Computed values

BeB2C2 [Pbcn, no. 60] by DFT (r2SCAN) => total spin moment 0.00 μB/formula unit
B2SeS [R3m, no. 160] by HSEsol => total spin moment 0.00 μB/formula unit
Sc2MgFeC [P4/mmm, no. 123] by DFT (r2SCAN) => total spin moment 0.00 μB/formula unit
Mo2(BO3)F3 [R32, no. 155] by DFT (r2SCAN) => total spin moment 0.00 μB/formula unit
InFeGaF6 [C2, no. 5] by DFT (r2SCAN) => total spin moment 4.00 μB/formula unit
CaS2O6 [R-3, no. 148] by DFT (r2SCAN) => total spin moment 0.00 μB/formula unit
FrCuScF6 [Imma, no. 74] by DFT (r2SCAN) => total spin moment 0.00 μB/formula unit
GdRh2Si2 [I4/mmm, no. 139] by DFT (PBE) => total spin moment 0.00 μB/formula unit